With PBEsol, we obtain for ilmenite-type MgGeO3 (-1% [1-100] uniaxial strain) a mean electron effective mass of 0.33 electron masses. Calculations on KCu2MnCl8 (space group P-1, triclinic) with r²SCAN+U+rVV10 yield a mean electron effective mass of 3.20 electron masses. Calculations on InIBr (space group C2) with r²SCAN+rVV10 yield a mean electron effective mass of 2.60 electron masses. With OFR2, we obtain for BaCaLa2O5 (space group Immm, orthorhombic) a mean electron effective mass of 0.78 electron masses. Calculations on HfAl2F8 (space group C2/m, monoclinic) (biaxial ε_∥ = -2%, (010) plane) with HSE06 (remark: doubtful) yield a mean electron effective mass of 3.73 electron masses. Calculations on C9H17NO3 (space group P-1, triclinic) with r²SCAN+rVV10 yield a mean electron effective mass of 4.80 electron masses. Calculations on Pb4HgSe3Te2 (space group R3m, rhombohedral) with optB88-vdW (remark: doubtful) yield a mean electron effective mass of 0.21 electron masses. Calculations on BiSbNb2O8 (space group Cm) with MGGAC yield a mean electron effective mass of 1.08 electron masses. With r²SCAN+rVV10, we obtain for Tl2IBr3 (space group Ibam, orthorhombic) a mean electron effective mass of 1.10 electron masses. With r²SCAN+rVV10, we obtain for BaLaCuSe3 (space group Cmcm, orthorhombic) a mean electron effective mass of 0.63 electron masses. Calculations on RaN (space group C2/m, monoclinic) with r²SCAN+rVV10 yield a mean electron effective mass of 0.76 electron masses. With LDA, we obtain for AgAlSiTeSe3 (space group P1, triclinic) a mean electron effective mass of 0.59 electron masses. Calculations on PbCaF4 (space group P4/mmm, tetragonal) with LDA (VWN) (remark: doubtful) yield a mean electron effective mass of 0.85 electron masses. Calculations on K2AtBr5 (space group P-1) with r²SCAN+rVV10 yield a mean electron effective mass of 0.89 electron masses. With r²SCAN+rVV10, we obtain for Ba2Sr2Bi2S (space group I4/mmm, tetragonal) a mean electron effective mass of 0.29 electron masses. With PBEsol+D3(BJ), we obtain for Cu3ClI2 (space group Imm2) a mean electron effective mass of 0.19 electron masses.